{"compound": "ZnNiMnO(PO4)2", "space_group": "Pnma", "method": "r2SCAN+U", "effective density of valence states at 300 K [per cm³]": 3.7e+20, "distance to the next valence band of its spin [eV]": 0.00, "distance to the valence top of the other spin [eV]": 0.32}
{"compound": "InAl2CrS6", "space_group": "C2/c", "method": "r2SCAN", "effective density of valence states at 300 K [per cm³]": 7.9e+19, "distance to the next valence band of its spin [eV]": 0.06, "distance to the valence top of the other spin [eV]": 0.03}
{"compound": "Mg₂Cr₃O₈ (magnesium chromium oxide)", "space_group": "P6₃mc", "method": "r2SCAN+U", "effective density of valence states at 300 K [per cm³]": 5.4e+20, "distance to the next valence band of its spin [eV]": 0.00, "distance to the valence top of the other spin [eV]": 1.07}
{"compound": "CrV₃O₈ (chromium vanadium oxide)", "space_group": "Cm", "method": "r2SCAN+U", "effective density of valence states at 300 K [per cm³]": 6.9e+20, "distance to the next valence band of its spin [eV]": 0.71, "distance to the valence top of the other spin [eV]": 2.40}
{"compound": "Pb₂RhF₈ (lead rhodium fluoride)", "space_group": "P-1", "method": "r2SCAN", "effective density of valence states at 300 K [per cm³]": 5e+19, "distance to the next valence band of its spin [eV]": 0.15, "distance to the valence top of the other spin [eV]": 0.17}
{"compound": "Rb3Sc2CrTe6", "space_group": "C2/m", "method": "r2SCAN+rVV10", "effective density of valence states at 300 K [per cm³]": 1.2e+19, "distance to the next valence band of its spin [eV]": 0.00, "distance to the valence top of the other spin [eV]": 0.07}
{"compound": "Co₂ScSnO₆ (cobalt scandium tin oxide)", "space_group": "R3", "method": "r2SCAN+U", "effective density of valence states at 300 K [per cm³]": 3e+20, "distance to the next valence band of its spin [eV]": 0.14, "distance to the valence top of the other spin [eV]": 0.10}
{"compound": "Rb2Eu2BiSb", "space_group": "P4mm", "method": "r2SCAN+rVV10", "effective density of valence states at 300 K [per cm³]": 6.1e+21, "distance to the next valence band of its spin [eV]": 0.00, "distance to the valence top of the other spin [eV]": 0.99}
{"compound": "Y₄U₂O₁₁ (yttrium uranium oxide)", "space_group": "C2", "method": "r2SCAN+U", "effective density of valence states at 300 K [per cm³]": 5.1e+20, "distance to the next valence band of its spin [eV]": 0.04, "distance to the valence top of the other spin [eV]": 1.11}
{"compound": "CeScCl₅ (cerium scandium chloride)", "space_group": "P2₁/m", "method": "r2SCAN+U", "effective density of valence states at 300 K [per cm³]": 5.7e+20, "distance to the next valence band of its spin [eV]": 0.00}
{"compound": "Cs₂Am(AsO₄)₂", "space_group": "I4₁/amd", "method": "r2SCAN", "effective density of valence states at 300 K [per cm³]": 4.6e+20, "distance to the next valence band of its spin [eV]": 0.00, "distance to the valence top of the other spin [eV]": 0.32}
{"compound": "TlOsCl5", "space_group": "P-1", "method": "r2SCAN+rVV10", "effective density of valence states at 300 K [per cm³]": 2.2e+20, "distance to the next valence band of its spin [eV]": 0.37, "distance to the valence top of the other spin [eV]": 0.05}
{"compound": "CrV₂O₅ (chromium vanadium oxide)", "space_group": "Cc", "method": "r2SCAN+U", "effective density of valence states at 300 K [per cm³]": 5.1e+20, "distance to the next valence band of its spin [eV]": 0.00, "distance to the valence top of the other spin [eV]": 2.39}
{"compound": "Ni₃Sn₂V(PO₄)₆", "space_group": "R3", "method": "r2SCAN+U", "effective density of valence states at 300 K [per cm³]": 1.5e+21, "distance to the next valence band of its spin [eV]": 0.14, "distance to the valence top of the other spin [eV]": 0.13}
{"compound": "Cd₂PdNpO₆ (cadmium palladium neptunium oxide)", "space_group": "C2/m", "method": "r2SCAN", "effective density of valence states at 300 K [per cm³]": 2.5e+20, "distance to the next valence band of its spin [eV]": 0.00, "distance to the valence top of the other spin [eV]": 0.03}
{"compound": "CsAmCl₃ (cesium americium chloride)", "space_group": "P4/mbm", "method": "r2SCAN+rVV10", "effective density of valence states at 300 K [per cm³]": 1.9e+20, "distance to the next valence band of its spin [eV]": 0.00}